{"compound": "Cu₂Co₈Ni", "space_group": "C2/m", "method": "HSE03", "remark": "another spin order may be lower", "magnetic moment [μB/formula unit]": 16.22}
{"compound": "SrCuO2", "space_group": "Cmcm", "method": "r2SCAN+U+rVV10", "magnetic moment [μB/formula unit]": 0.00}
{"compound": "TiMn2Se6", "space_group": "P-3m1", "method": "r2SCAN meta-GGA", "magnetic moment [μB/formula unit]": 6.03}
{"compound": "LaFe₂Ni₃", "space_group": "Cmmm", "method": "r2SCAN meta-GGA", "magnetic moment [μB/formula unit]": 6.4}
{"compound": "RuCo", "space_group": "R-3m", "method": "r2SCAN meta-GGA", "remark": "another spin order may be lower", "magnetic moment [μB/formula unit]": 2.33}
{"compound": "Sr₂Rh₁₂Bi₇", "space_group": "P6̄", "method": "r2SCAN meta-GGA", "magnetic moment [μB/formula unit]": 0.00}
{"compound": "SrMn₃As₃", "space_group": "P6₃/m", "method": "r2SCAN meta-GGA", "magnetic moment [μB/formula unit]": 0.00}
{"compound": "V₂Co₃", "space_group": "I4/mmm", "method": "r2SCAN meta-GGA", "remark": "doubtful; another spin order may be lower", "magnetic moment [μB/formula unit]": 2.00}
{"compound": "HfNb₂TiO₈", "space_group": "Cmm2", "method": "DFT (PBE)", "remark": "another spin order may be lower", "magnetic moment [μB/formula unit]": 1.96}
{"compound": "ThMn7Pt24", "space_group": "P4/mmm", "method": "r2SCAN meta-GGA", "remark": "the magnetic order is undecided", "magnetic moment [μB/formula unit]": 3.70}
{"compound": "Cs₂Th₂As₃", "space_group": "P3̄m1", "method": "rev-vdW-DF2", "magnetic moment [μB/formula unit]": 0.00}
{"compound": "CsLaRh₄Si₄", "space_group": "P4/mmm", "method": "r2SCAN meta-GGA", "magnetic moment [μB/formula unit]": 0.00}